Calculated properties

* Pb15Tm8SnSb8O48 (space group P1): r2SCAN electronic permittivity by r2SCAN 5.13
* 3R-MoSeS (space group R3m), Nb dopant on a Mo site (Nb_Mo): r²SCAN+rVV10 with HSE06 band edges transition level above valence band (0/-1) 0.08 eV, transition level below conduction band (0/-1) 1.29 eV
* Ti5Ge (space group C2/m), no spin: r2SCAN calculated band gap 0.00 eV
* skutterudite RuSb3: r2SCAN energy of formation -0.15 eV/atom
* hexagonal GaN(11-20) with a tetragonal ZrO2(100) overlayer: r²SCAN+rVV10 work of separation 1.46 J/m², shortest distance across 1.90 Å, interface dipole -1.67 eV
* PbAlO(BO3) (space group Pnma), at 300 K: r2SCAN median free path (heat carriers) 42 nm, median speed (heat carriers) 2.3 km/s, median lifetime (heat carriers) 19 ps
* LiAu (space group P4/nmm), 2 + 2 superlattice: AM05 volume 15.6 Å³/atom
* RbKTl2Te2 (space group P-3m1): r²SCAN+rVV10 distance to the next valence band 0.00 eV
* MoWIr2Co4 (space group Amm2): PBEsol volume 12.3 Å³/atom
* BaCaMgAsP (space group Cmc21): r²SCAN+rVV10 and r²SCAN strongest Raman line 308 cm-1, strongest Raman line percent of area 17, strongest Raman line efficiency 550 ×10⁻⁹ per cm per sr, total Raman efficiency 3200 ×10⁻⁹ per cm per sr, mean electronic permittivity 7.78
* La5Te7 (space group C2/m): r²SCAN+rVV10 calculated band gap 0.00 eV
* MnPd4Ni (space group P-1): HSE12s calculated band gap 0.00 eV
* La2Pt4Ga3P (space group P-4m2): r2SCAN mean Bader charge (La) 1.67 e, mean Bader charge (Pt) -1.11 e, mean Bader charge (Ga) 0.47 e, mean Bader charge (P) -0.28 e
* Sc3IrC4 (space group C2/m): r²SCAN + SOC (remark: The undoped crystal's own electrons and holes change the coefficient by 10 μV/K or more up to 10²¹ per cm³ at 300 K, up to 10²¹ at 600 K and up to 10²¹ at 900 K, and the second set's often at heavier doping and lower temperature too. Those values hang on the overlap, and on giving electrons and holes the same relaxation time. r2SCAN can close a real gap) undoped conductivity over relaxation time (best conducting, 300 K) 120 ×10¹⁸ per Ω m s, undoped conductivity over relaxation time (best conducting, 600 K) 130 ×10¹⁸ per Ω m s, undoped conductivity over relaxation time (best conducting, 900 K) 140 ×10¹⁸ per Ω m s, undoped conductivity over relaxation time (second, 300 K) 49 ×10¹⁸ per Ω m s, undoped conductivity over relaxation time (second, 600 K) 58 ×10¹⁸ per Ω m s, undoped conductivity over relaxation time (second, 900 K) 69 ×10¹⁸ per Ω m s
* Li2Ag2ZnF6 (space group C2/m): HSE06 calculated band gap 3.81 eV
* K6H2ICl3 (space group C2/m): HSE06 calculated band gap 4.69 eV